Simulation summary

At the r2SCAN with the coupling to phonons level, Sn5Ni6Er3 (Immm, orthorhombic) shows an electronic heat capacity coefficient γel (r2SCAN functional) of 36.46 mJ/(mol K²).